First-principles data

ZnBeCd2S2Se2 (Pm) by DFT-PBEsol -> formation energy -0.68 eV/atom
FeV2S4 (C2/m) by DFT-r2SCAN -> formation energy -1.03 eV/atom